Computed values

When CsKO₃Si (P1̄) is calculated with r2SCAN with spin–orbit coupling, the r2SCAN+SOC band gap is 4.68 eV. We ran r2SCAN with spin–orbit coupling on C20H25NO4 (P1) and found that its r2SCAN+SOC band gap is 3.09 eV.